Computed values

G0W0+BSE predicts that cubic HfKO6TiY (space group F-43m) (8 GPa) has a refractive index at 589 nm with excitons of 2.234. r2SCAN+D3(BJ) predicts that monoclinic Hf2Se4SnTe2 (space group C2/m) has a density of states within about 0.4 eV of the Fermi level of 0.178 states/eV per atom, a shear modulus (Hill average) of 15.23 GPa, a Young's modulus (Hill average) of 38.76 GPa, a highest zone-centre vibration of the computed cell of 225.4 cm⁻¹ and a Poisson's ratio (Hill average) of 0.272. r2SCAN gives rhombohedral Bi4Mg4Ni5 (space group R3m) an absorption of a small sphere in water (400 to 700 nm) of 14 μm²/μm³ and an absorption of a small sphere in water (700 to 1350 nm) of 10 μm²/μm³. r2SCAN predicts that HfSiS (space group P4/nmm) has a mean phonon frequency of 246 cm-1, a Debye temperature of the mean phonon frequency of 471 K, a widest phonon gap of 41 cm-1, a zero point energy of 45.7 meV/atom and an isochoric specific heat at 298 K of 0.276 J/(g K). SevenNet-0 (machine-learned potential) gives TaVCo6 (space group Cmmm) a shear modulus (Hill average) of 61.50 GPa, a Young's modulus (Hill average) of 168.8 GPa, a Poisson's ratio (Hill average) of 0.372, a longitudinal speed of sound in a polycrystal of 5.355 km/s, a transverse speed of sound in a polycrystal of 2.414 km/s and an elastic Debye temperature of 358.9 K. r2SCAN predicts that a random alloy of Zr3Ge0.75As0.25 (space group P42/n) has a formation energy of -0.66 eV/atom. PBEsol predicts that tetragonal NiRuSi (space group P4/nmm) (cell parameters taken from PtNiSi) has a density of states within about 0.2 eV of the Fermi level of 1.136 states/eV per atom, a spin polarisation near the Fermi level of -21.09 %, a shear modulus (Hill average) of 43.78 GPa, a Young's modulus (Hill average) of 122.3 GPa, an elastic constant C11 of 211.6 GPa and an elastic constant C12 of 204.6 GPa. r2SCAN shifted to the HSE06 gap gives orthorhombic CoGaSe3 (space group Pnma) a refractive index at 589 nm (along a) of 3.71, a refractive index at 589 nm (along b) of 4.32 and a refractive index at 589 nm (along c) of 3.98. r2SCAN+rVV10 gives monoclinic S4ScTl5 (space group C2/m) a hole mass (at 23° from the normal to the ab plane) of 0.31 m_e, a hole mass (along b) of 0.74 m_e and a hole mass (at 2° from [10−1]) of 0.94 m_e. r2SCAN+U gives orthorhombic O7SrV3 (space group Pnma) a field gradient Vzz (Sr) of 6.65 ×10²¹ V/m², a field gradient's asymmetry (Sr) of 0.81, a quadrupole coupling size (Sr) of 49.0 MHz and a highest NQR line (Sr) of 7.71 MHz. r2SCAN gives rhombohedral CsEuO8Se2 (space group R-3) an effective density of valence states at 300 K of 1.3e+21 per cm³, a distance to the next valence band of its spin of 0.00 eV and a distance to the valence top of the other spin of 0.23 eV. r2SCAN gives monoclinic CoGe2 (cobalt digermanide) (space group C2/m) a nearest neighbours (Co–Ge) of 2.36 Å.